## BaFe2Nb2(PO4)6 (P21/c)
r²SCAN+U results
magnetic moment: 0.0 μB/atom

## Ir1 Ta2 Ti1 (P42/mmc, tetragonal)
r²SCAN results
magnetic moment: 0.0 μB/atom

## Cu1 F6 Pd2 (P42/mnm, tetragonal)
r²SCAN results
magnetic moment: 0.0 μB/atom

## Cu1 Ga3 O6 (R3, rhombohedral)
r²SCAN results
remark: the magnetic order is undecided
magnetic moment: 0.2 μB/atom

## Mo2 Si1 (Fddd, orthorhombic)
r²SCAN results
magnetic moment: 0.0 μB/atom

## Cl6 Hg1 K1 Pd1 (C2, monoclinic)
r²SCAN+rVV10 results
magnetic moment: 0.0 μB/atom

## CoPt2Ni (P2/m)
r²SCAN results
magnetic moment: 0.9 μB/atom

## K2CeBiS4 (P2/m)
r²SCAN+rVV10 results
magnetic moment: 0.1 μB/atom

## ordered Hf2.5Zr2.5Sb3 (Amm2, orthorhombic)
r²SCAN results
magnetic moment: 0.2 μB/atom

## FrCuPuSe3 (Cmcm)
r²SCAN+rVV10 results
magnetic moment: 0.0 μB/atom

## Ni2HfGa (Fm-3m)
PBE0 results
magnetic moment: 0.1 μB/atom

## WCo3 (I4/mmm)
GGA-PBEsol results
magnetic moment: 0.4 μB/atom

## Mn2AgAl3 (P4/mmm), (101) surface, 10.7 Å film
HSE results
magnetic moment: 1.2 μB/atom

## Co1 Ir1 La1 Sn2 (P4/nmm, tetragonal)
r²SCAN results
magnetic moment: 0.0 μB/atom

## chalcopyrite-type CuPN2
r²SCANh results
magnetic moment: 0.0 μB/atom

## Bi1 Ir1 O8 Pb2 (Cmmm, orthorhombic)
r²SCAN results
magnetic moment: 0.0 μB/atom

## HfCo2Ga3 (P6/mmm)
r²SCAN results
magnetic moment: 0.0 μB/atom

## Au3TiTe4 (P2/m)
r²SCAN+rVV10 results
remark: the magnetic order is undecided
magnetic moment: 0.1 μB/atom

## Cr2 F6 Sr1 (C2/m, monoclinic)
r²SCAN+U results
magnetic moment: 0.0 μB/atom

## CsSc3Zr4N8 (P3m1)
r²SCAN results
magnetic moment: 0.0 μB/atom

## Ta1 Zn3 (Pm-3m, cubic)
r²SCAN results
magnetic moment: 0.0 μB/atom

## C6 Li2 Pt1 (R-3m, rhombohedral)
HSE results
magnetic moment: 0.0 μB/atom

## Sn1 Sr4 Te5 (I4, tetragonal)
r²SCAN+rVV10 results
magnetic moment: 0.0 μB/atom

## Na2BaMnP2O8 (P-3m1)
HLE16 results
magnetic moment: 0.4 μB/atom

## As1 Cu6 Ge1 (Fm-3m, cubic)
r²SCAN results
magnetic moment: 0.0 μB/atom

## B2 Cs1 Ni2 (Pmm2, orthorhombic)
r²SCAN results
magnetic moment: 0.0 μB/atom

## Li5AlCl8 (Cmmm)
r²SCAN+rVV10 results
magnetic moment: 0.0 μB/atom

## Cr7 Ga1 (I4/mmm, tetragonal)
rMS-RPBEl results
magnetic moment: 0.0 μB/atom

## O6 Si1 Ti2 (P42/mnm, tetragonal)
r²SCAN+U results
magnetic moment: 0.0 μB/atom